Computed values

r²SCAN+D4 run on rhombohedral bismuth trisulfide [R-3m, no. 166] finished: calculated density = 6.45 g/cc, energy relative to competing phases = 32 meV atom⁻¹ [lab value: Bi2S3 (bismuthinite, Pnma): density = 6.57 g/cm³ (average for natural mineral samples)]
r²SCAN+rVV10 run on rhombohedral cesium hexabromotungstate(V) [R-3, no. 148] finished: calculated density = 5.16 g/cc, energy relative to competing phases = 12 meV atom⁻¹, E_coh = 3.23 eV per atom
DFT-r2SCAN run on Na2LaBiO4 [P2/c] finished: formation energy = -2.15 eV per atom
BLYP run on monoclinic yttrium niobate [P2/c, no. 13] finished: harmonic mean of the directional hole effective masses = 1.827 m0
DFT-r2SCAN run on trigonal S1 Se1 Zr1 [P3m1, no. 156] finished: calculated density = 4.40 g/cc
DFT-r2SCAN run on monoclinic Ga3 Pd7 [C2/m, no. 12] finished: calculated density = 10.82 g/cc, energy relative to competing phases = 1 meV atom⁻¹, E_coh = 4.31 eV per atom, electronic density of states at the Fermi level N(E_F) = 0.28 per eV per atom
DFT-r2SCAN run on NiPd3Zn [P4/nmm] finished: formation energy = -0.27 eV per atom
DFT-PBEsol run on tetragonal Al3 Ru2 [I4/mmm, no. 139] finished: ρ(300 K) = 8.8 uOhm cm
DFT (LDA) run on trigonal Mg1 Se2 Zn1 [P3m1, no. 156] finished: cell volume per atom = 23.4 Å³/atom
r²SCAN+rVV10 run on monoclinic Ba2 Br5 Cs1 [P21/c, no. 14] finished: calculated density = 4.56 g/cc, energy relative to competing phases = -7 meV atom⁻¹, E_coh = 4.02 eV per atom [lab value: Ba2 Br5 Cs1 (P21/c): density = 4.48 g/cm³ (single crystal, Eu-doped)]
DFT-r2SCAN run on trigonal B1 Hf1 Hg1 [P-3m1, no. 164] finished: formation energy = -0.58 eV per atom
DFT-r2SCAN run on orthorhombic sodium magnesium phosphate [Pca21, no. 29] finished: ε_∞ = 2.24
PET-MAD-S 1.6 (machine-learned potential) run on fcc palladium, +2.25% biaxial strain in the (001) plane finished: strain energy per atom = 3.683 meV atom⁻¹, average in-plane stress (tensile positive) = 1.887 GPa
PET-OMat-S (machine-learned potential) run on purple plague (AuAl2), -0.8% biaxial strain in the (110) plane finished: frequency of the lowest Γ-point optical mode (negative values denote imaginary frequencies) = 203.0 1/cm
PBE+D3 run on rhombohedral Si1 Sn1 [R-3m, no. 166], (0001) face, 20.6 Å film, hydrogen-capped finished: calculated minimum direct band gap = 0.654 eV
DFT-PBEsol run on B82-Zr2Al, (11-20) face, 9.7 Å film finished: E_vac − E_F = 4.14 eV